First-principles data

Compound & Symmetry & System & Method & Remark & Result \\
\hline
monoclinic Cu2ZnGeTe3S & Cm & hole carriers & r²SCAN with spin–orbit coupling & The undoped crystal's own electrons and holes change the coefficient by 10 μV/K or more up to 10¹⁹ per cm³ at 300 K, up to 10²⁰ at 600 K and up to 10²⁰ at 900 K, and the second set's often at heavier doping and lower temperature too. Those values, of which some even have their sign reversed, hang on the overlap, and on giving electrons and holes the same relaxation time. r2SCAN can close a real gap. HSE06 gives these bands a gap of 0.41 eV & thermopower at 600 K for a doping level of 1e+18 cm⁻³ -7 uV/K; thermopower at 600 K for a doping level of 1e+19 cm⁻³ 16 uV/K; thermopower at 600 K for a doping level of 1e+20 cm⁻³ 129 uV/K; thermopower at 600 K for a doping level of 1e+21 cm⁻³ 95 uV/K \\
rhombohedral Pb7Se6Te & R3m & - & vdW-DF & - & average electron effective mass 0.43 m₀ \\
MnCo8 & I4/mmm & - & r2SCAN meta-GGA & - & mean density of states in a window of roughly ±0.2 eV centred on E_F 0.580 states/eV per atom; spin polarisation near the Fermi level -54.21 %; largest atomic spin magnetic moment 3.526 Bohr magnetons \\
tetragonal Y2MgRuC & P4/mmm & - & r2SCAN meta-GGA & metallic, and in good metals electrons carry most of the heat & ratio of bulk modulus to shear modulus 1.64; compressional wave velocity 6.02 km s⁻¹; shear wave velocity 3.49 km s⁻¹; average sound velocity 3.87 km s⁻¹; characteristic Debye temperature Θ 425 K; minimum lattice thermal conductivity 0.99 W/mK \\
tetragonal Ti4RuCu3 & P4mm & - & r2SCAN meta-GGA & - & lowest zone-center optical phonon frequency (negative if imaginary) 64.94 cm^-1 \\
triclinic PdInF6 & P-1 & - & r2SCAN meta-GGA & - & band gap pressure coefficient 21.0 meV/GPa; calculated derivative of the band gap with respect to ln V -0.64 eV; calculated direct band gap deformation potential ∂E_g,dir/∂ln V -0.64 eV; logarithmic volume derivative of the magnetic moment -0.11; K 30.4 GPa \\
Cd4HgTe5 & I-4 & - & PET-OMAD-S (machine-learned potential) & - & B_0 40 GPa \\
film of orthorhombic Ni2Ge(001) on orthorhombic ScAlN2(100) [wurtzite (11-20)] & - & - & r²SCAN+rVV10 & - & shortest nearest-neighbour distance across the interface 1.80 Å; dipole-induced potential shift at the interface 2.38 eV \\
Si2SeS3 & Cm & Ni on Si's site & r²SCAN+rVV10 with HSE06 band edges & - & trap level E_t − E_v (0/+) 0.15 eV; trap depth E_c − E_t (0/+) 3.34 eV; trap level E_t − E_v (-/0) 1.49 eV; trap depth E_c − E_t (-/0) 2.00 eV; trap level E_t − E_v (2-/-) 2.69 eV; trap depth E_c − E_t (2-/-) 0.80 eV \\
SrAg2GeS4 & Pmn21 & +3% biaxial strain in the (100) plane & WC & - & hole effective mass (harmonic mean over directions) 1.368 m₀ \\
Ta4AlC3 MAX phase & - & - & r2SCAN meta-GGA & - & D(E_F) 0.35 per eV per atom \\
monoclinic BaSr3Zn4In4 & Pm & - & GGA-PBEsol & - & volume per atom 26.3 A^3/atom \\